First-principles data

Formula, Symmetry, Method, Result
Sn₃Ag₂Au₄, "C2/m, no. 12", DFT-r2SCAN, cell volume (Z = 2) 368.0 Å³
Zn₇MgSe₈, "F4̄3m, no. 216", DFT-r2SCAN, cell volume 1482 Å³; number of formula units Z 4
Sn₂Au₂Mg₅, "Cmce, no. 64", DFT-r2SCAN, cell volume (36 atoms) 789.1 Å³
La₂SbTe, "C2/m, no. 12", N12, cell volume (8 atoms) 265.1 Å³
PtPd₃Ti₄Ge₄, "P4̄3m, no. 215", BEEF-vdW, cell volume 215.0 Å³; number of formula units Z 1
Al₃Ga₃NP₅, "Pmm2, no. 25", PET-OMAD-S (machine-learned potential), cell volume (12 atoms) 222.9 Å³
Bi₄PtRh₃Sr₂, "P4̄m2, no. 115", r²SCAN+rVV10, cell volume 241.5 Å³; number of atoms in the cell 10; volume per atom 24.15 Å³
ZrMgBa₂Se₅, "Cmc2₁, no. 36", r²SCAN+rVV10, cell volume 1023 Å³; number of formula units Z 4
K2Si4O9, P-3, r²SCAN+rVV10, cell volume 237.2 Å³; number of formula units Z 1
WTaTe₈, "P422, no. 89", DFT-PBE, cell volume 300.9 Å³; number of formula units Z 1
AgBiPdSe3, P212121, r²SCAN+rVV10, cell volume 564.5 Å³; number of atoms in the cell 24
HgCuAuGeS₄, "I4̄, no. 82", DFT (LDA), cell volume (16 atoms) 325.0 Å³
Nb₂SrBa₃O₉, "P3̄m1, no. 164", DFT-PBEsol, cell volume 232.1 Å³; number of atoms in the cell 15
AlGa₂P₂As, "P3m1, no. 156", DFT-PBEsol, cell volume 126.2 Å³; number of formula units Z 1; volume per atom 21.04 Å³
Ga₃P₂As, "Imm2, no. 44", DFT-r2SCAN, cell volume (12 atoms) 252.2 Å³
LaUO₂CN₂, "Cm, no. 8", DFT-r2SCAN, cell volume (Z = 2) 225.3 Å³
Sn2SSe2Te, P3m1, r²SCAN+D3(BJ), cell volume (6 atoms) 160.4 Å³
CuZr₂AsP, "P3m1, no. 156", PET-OMAD-S (machine-learned potential), cell volume 167.7 Å³; number of formula units Z 2; volume per atom 16.77 Å³
ZnCdO₂, "R3m, no. 160", DFT-PBE, "cell volume (hexagonal axes, 12 atoms) 175.3 Å³"
Zn₆Se₂TeS₃, "P1, no. 1", DFT-r2SCAN, cell volume 263.6 Å³; number of formula units Z 1
KLaSn2O6, P4/mmm, DFT-PBE, cell volume (Z = 1) 138.8 Å³; volume per atom 13.88 Å³
Sr₃SiO₅, "P4̄3m, no. 215", rigid-ion Morse (force field), cell volume (9 atoms) 148.1 Å³
HfBiCuS₄, "Imma, no. 74", DFT-PBEsol, cell volume 599.9 Å³; number of atoms in the cell 28
NiPt₂Sc, "I4/mmm, no. 139", DFT-PBEsol, cell volume 117.4 Å³; number of atoms in the cell 8
Ni₂As, "P4/nmm, no. 129", DFT-PBEsol, cell volume 73.07 Å³; number of formula units Z 2
B₇N₄As₃, "I4̄m2, no. 119", DFT-PBEsol, cell volume 245.6 Å³; number of formula units Z 2; volume per atom 8.771 Å³
HfZrSiO₆, "P2, no. 3", CHGNet 0.3.0+D3(BJ) (machine-learned potential), cell volume 186.9 Å³; number of formula units Z 1
AlHf₂Zr₃C₂, "P3m1, no. 156", DFT-r2SCAN, cell volume 141.8 Å³; number of formula units Z 1
CuPS, "Pnma, no. 62", DFT-PBEsol, cell volume 203.1 Å³; number of atoms in the cell 12
Ca3Ce2PaP6, C2/m, DFT-r2SCAN, cell volume (24 atoms) 594.5 Å³
ZnCd₃Se₄, "I4̄2m, no. 121", r²SCAN+rVV10, cell volume 428.5 Å³; number of atoms in the cell 16
AlAuNi₂, "P4/mmm, no. 123", DFT-r2SCAN, cell volume (4 atoms) 50.92 Å³; volume per atom 12.73 Å³